Simulation summary

1. UCuBi2S6 (space group R3): r²SCAN+rVV10 electron mass (in the ab plane) 2.5 m_e, electron mass (along c) 2.3 m_e
2. HfAl2Ba3O8 (space group P-3m1): r²SCAN electron mass (in the ab plane) 0.69 m_e, electron mass (along c) 1.1 m_e
3. Tl2IrNaH6 (space group P-3m1): r²SCAN electron mass (in the ab plane) 0.48 m_e, electron mass (along c) 2.0 m_e
4. Ag2AtF·H2O (space group P21): r²SCAN+rVV10 electron mass (along b) 0.14 m_e, electron mass (at 14° from a) 0.20 m_e, electron mass (at 14° from the normal to the ab plane) 0.42 m_e
5. Na2CoSi4O10 (space group P-1): r²SCAN+U electron mass (at 15° from [110]) 1.8 m_e, electron mass (at 24° from [101]) 2.2 m_e, electron mass (at 9° from [011]) 2.8 m_e
6. TlBa2Nb3O10 (space group P4/mmm): r²SCAN electron mass (in the ab plane) 0.30 m_e
7. HgGe2Br4 (space group Cm): r²SCAN+rVV10 electron mass (at 18° from a) 0.38 m_e, electron mass (along b) 0.65 m_e, electron mass (at 18° from the normal to the ab plane) 1.7 m_e
8. AlCsTe2 (space group C2/c): r²SCAN+rVV10 electron mass (normal to the ab plane) 0.44 m_e, electron mass (along a) 0.71 m_e, electron mass (along b) 2.1 m_e
9. barium trisulfide (space group P21212): r²SCAN+rVV10 electron mass (along b) 0.23 m_e, electron mass (along c) 0.58 m_e, electron mass (along a) 2.2 m_e
10. C7H5BrO3 (space group P-1): r²SCAN+rVV10 electron mass (at 19° from c) 1.9 m_e, electron mass (at 12° from b) 4.2 m_e, electron mass (at 2° from the normal to the bc plane) 38 m_e
11. rubidium triborate (space group P212121): r²SCAN electron mass (along a) 0.51 m_e, electron mass (along c) 0.64 m_e, electron mass (along b) 0.67 m_e
12. YbCd4O(BO3)3 (space group Cm): r²SCAN electron mass (along c) 18 m_e